Simulation summary

Q: What does r²SCAN give for TiVAs (Pnma, No. 62)?
A: The energy above the convex hull is 0.0 meV atom⁻¹, the cohesive energy of the solid is 4.95 eV per atom, the D(EF) is 0.46 per eV per atom, the Sommerfeld constant without mass enhancement is 3.24 mJ/(mol K²) and the volumetric mass density is 6.55 g/cm³.

Task: estimate the r²SCAN result for La₂Zn₂In₃ (Cmcm, No. 63).
Answer: energy above the convex hull 44 meV atom⁻¹, cohesive energy of the solid 3.11 eV per atom, D(EF) 0.30 per eV per atom, Sommerfeld constant without mass enhancement 4.90 mJ/(mol K²) and volumetric mass density 6.96 g/cm³

Task: estimate the r²SCAN result for RaNb₂F₁₁ (Ibam, No. 72).
Answer: energy above the convex hull 12 meV atom⁻¹, cohesive energy of the solid 5.22 eV per atom, D(EF) 0.09 per eV per atom, Sommerfeld constant without mass enhancement 3.1 mJ/(mol K²), volumetric mass density 4.19 g/cm³ and formation enthalpy with spin-orbit coupling -3.502 eV per atom

Task: estimate the r2SCAN+rVV10 result for Pu₂SeCl₂ (R3̄m, No. 166).
Answer: energy above the convex hull 67 meV atom⁻¹, cohesive energy of the solid 4.65 eV per atom, D(EF) 0.65 per eV per atom, Sommerfeld constant without mass enhancement 7.60 mJ/(mol K²), volumetric mass density 8.05 g/cm³ and formation enthalpy with spin-orbit coupling -2.046 eV per atom

Task: estimate the r²SCAN result for MgAg₈Al₂ (C2/m, No. 12).
Answer: energy above the convex hull 16 meV atom⁻¹, cohesive energy of the solid 2.97 eV per atom, D(EF) 0.24 per eV per atom, Sommerfeld constant without mass enhancement 6.3 mJ/(mol K²) and volumetric mass density 8.43 g/cm³

Task: estimate the r²SCAN result for Ni₁₂RhGa₃ (P4/mmm, No. 123).
Answer: energy above the convex hull 32 meV atom⁻¹, cohesive energy of the solid 4.56 eV per atom, D(EF) 0.72 per eV per atom, Sommerfeld constant without mass enhancement 27.4 mJ/(mol K²) and volumetric mass density 9.42 g/cm³

Task: estimate the r²SCAN result for NbPt₈Zn₂ (C2/m, No. 12).
Answer: energy above the convex hull 84 meV atom⁻¹, cohesive energy of the solid 5.47 eV per atom, D(EF) 0.73 per eV per atom, Sommerfeld constant without mass enhancement 19.0 mJ/(mol K²), volumetric mass density 17.8 g/cm³ and formation enthalpy with spin-orbit coupling -0.464 eV per atom

Q: What does r²SCAN give for PrCo3Ga2 (P6/mmm)?
A: The energy above the convex hull is 164 meV atom⁻¹, the D(EF) is 0.63 per eV per atom, the Sommerfeld constant without mass enhancement is 9.00 mJ/(mol K²), the volumetric mass density is 8.16 g/cm³ and the total magnetization excluding 4f moments is 0.00 μB per formula unit.

Task: estimate the r²SCAN result for Ba₃Sr₅Cu₆Co₂O₂₄ (Cm, No. 8).
Answer: energy above the convex hull 142 meV atom⁻¹, cohesive energy of the solid 4.52 eV per atom, D(EF) 0.36 per eV per atom, Sommerfeld constant without mass enhancement 34.4 mJ/(mol K²) and volumetric mass density 6.12 g/cm³

Task: estimate the r²SCAN result for NaAuGe (Imm2, No. 44).
Answer: energy above the convex hull 0.0 meV atom⁻¹, cohesive energy of the solid 3.12 eV per atom, D(EF) 0.26 per eV per atom, Sommerfeld constant without mass enhancement 1.86 mJ/(mol K²), volumetric mass density 8.04 g/cm³ and formation enthalpy with spin-orbit coupling -0.336 eV per atom

Q: What does r²SCAN give for Mg₆PdAg₂ (P3̄m1, No. 164)?
A: The energy above the convex hull is 38 meV atom⁻¹, the cohesive energy of the solid is 2.48 eV per atom, the D(EF) is 0.30 per eV per atom, the Sommerfeld constant without mass enhancement is 6.39 mJ/(mol K²) and the volumetric mass density is 4.63 g/cm³.

Task: estimate the r²SCAN result for Pd₄Cu₃Sn (P4/mmm, No. 123).
Answer: energy above the convex hull 15 meV atom⁻¹, cohesive energy of the solid 4.20 eV per atom, D(EF) 0.28 per eV per atom, Sommerfeld constant without mass enhancement 5.20 mJ/(mol K²), volumetric mass density 10.7 g/cm³ and formation enthalpy with spin-orbit coupling -0.283 eV per atom

Task: estimate the r²SCAN result for CaEuAuAs (F-43m).
Answer: energy above the convex hull 72 meV atom⁻¹, cohesive energy of the solid 3.75 eV per atom, D(EF) 0.06 per eV per atom, Sommerfeld constant without mass enhancement 0.56 mJ/(mol K²), volumetric mass density 7.82 g/cm³ and formation enthalpy with spin-orbit coupling -1.106 eV per atom

Q: What does r2SCAN+rVV10 give for Co₃RhSe₈ (C2/m, No. 12)?
A: The energy above the convex hull is 68 meV atom⁻¹, the cohesive energy of the solid is 3.87 eV per atom, the D(EF) is 0.62 per eV per atom, the Sommerfeld constant without mass enhancement is 17.5 mJ/(mol K²) and the volumetric mass density is 6.94 g/cm³.

Task: estimate the r2SCAN+rVV10 result for Sr₂LaNpP₄ (P2/m, No. 10).
Answer: energy above the convex hull 68 meV atom⁻¹, cohesive energy of the solid 4.78 eV per atom, D(EF) 0.23 per eV per atom, Sommerfeld constant without mass enhancement 4.24 mJ/(mol K²), volumetric mass density 5.22 g/cm³ and formation enthalpy with spin-orbit coupling -1.388 eV per atom

Task: estimate the r²SCAN result for AgBi₂RuO₈ (Cmmm, No. 65).
Answer: energy above the convex hull 80 meV atom⁻¹, cohesive energy of the solid 3.86 eV per atom, D(EF) 0.15 per eV per atom, Sommerfeld constant without mass enhancement 4.3 mJ/(mol K²), volumetric mass density 8.01 g/cm³ and formation enthalpy with spin-orbit coupling -0.745 eV per atom

Q: What does r²SCAN give for Li3SmSb2 (P-3m1) (remark: 4f levels left out)?
A: The energy above the convex hull is 0.0 meV atom⁻¹, the D(EF) is 0.016 per eV per atom, the Sommerfeld constant without mass enhancement is 0.24 mJ/(mol K²), the volumetric mass density is 5.24 g/cm³ and the formation enthalpy with spin-orbit coupling is -0.990 eV per atom.

Task: estimate the r²SCAN result for Al2SbO6 (P42/mnm).
Answer: energy above the convex hull 108 meV atom⁻¹, cohesive energy of the solid 5.33 eV per atom, D(EF) 0.41 per eV per atom, Sommerfeld constant without mass enhancement 8.73 mJ/(mol K²), volumetric mass density 5.09 g/cm³ and formation enthalpy with spin-orbit coupling -2.351 eV per atom

Q: What does r²SCAN give for CaSn (Cmcm, No. 63)?
A: The energy above the convex hull is 0.0 meV atom⁻¹, the cohesive energy of the solid is 3.42 eV per atom, the D(EF) is 0.41 per eV per atom, the Sommerfeld constant without mass enhancement is 1.92 mJ/(mol K²), the volumetric mass density is 4.35 g/cm³ and the formation enthalpy with spin-orbit coupling is -0.751 eV per atom.
Experiment gives CaSn (Cmcm) a formation enthalpy of -0.824 eV/atom (298 K).

Task: estimate the r²SCAN result for GdPt2Sn (P63/mmc).
Answer: energy above the convex hull 0.0 meV atom⁻¹, cohesive energy of the solid 5.69 eV per atom, D(EF) 0.45 per eV per atom, Sommerfeld constant without mass enhancement 4.24 mJ/(mol K²), volumetric mass density 13.5 g/cm³ and formation enthalpy with spin-orbit coupling -1.002 eV per atom

Q: What does r²SCAN give for MgAg₃In (P2₁/c, No. 14)?
A: The energy above the convex hull is 53 meV atom⁻¹, the cohesive energy of the solid is 2.62 eV per atom, the D(EF) is 0.31 per eV per atom, the Sommerfeld constant without mass enhancement is 3.60 mJ/(mol K²) and the volumetric mass density is 8.13 g/cm³.

Q: What does r²SCAN give for MgZnGa (Amm2, No. 38)?
A: The energy above the convex hull is 45 meV atom⁻¹, the cohesive energy of the solid is 2.12 eV per atom, the D(EF) is 0.31 per eV per atom, the Sommerfeld constant without mass enhancement is 2.22 mJ/(mol K²) and the volumetric mass density is 5.06 g/cm³.

Task: estimate the r2SCAN+U+rVV10 result for TlBaCu₂Cl₆ (C2/c, No. 15).
Answer: energy above the convex hull 93 meV atom⁻¹, D(EF) 0.11 per eV per atom, Sommerfeld constant without mass enhancement 2.6 mJ/(mol K²), volumetric mass density 4.05 g/cm³ and formation enthalpy with spin-orbit coupling -1.385 eV per atom

Task: estimate the r²SCAN result for Y₂ZrCu (P4/mmm, No. 123).
Answer: energy above the convex hull 98 meV atom⁻¹, cohesive energy of the solid 4.48 eV per atom, D(EF) 0.88 per eV per atom, Sommerfeld constant without mass enhancement 8.24 mJ/(mol K²) and volumetric mass density 5.73 g/cm³